Within HSE06, Cs3Ge2Br9 in P3m1, no. 156 is found to have a calculated smallest direct gap of 1.50 eV and a calculated fundamental gap including spin–orbit effects of 1.17 eV.
Within r2SCAN+DMFT at 600 K with a fixed double counting, Hf5ZrNb2Mn11 in Pm, no. 6 (double counting: fixed, bands: r2scan, kelvin: 600) is found to have a magnetic-ion contribution to the states at the poorer edge of the DMFT gap (0 if there is no gap or a wide band sets it) of 0.00 %.
Within r2SCAN+rVV10, a-Ge0.47Se0.21S0.32 (remark: a learned potential made the glass) is found to have a clamped-ion relative permittivity of 9.24 and a static dielectric constant ε0 of 17.3.
Within r2SCAN, BaBiO2I in Cmcm, no. 63 (absolute temperature 300 K) is found to have a median vg (heat carriers, lowest-κ direction) of 1.1 km/s and a median phonon lifetime (heat-carrying modes, minimum-κ direction) of 26 ps.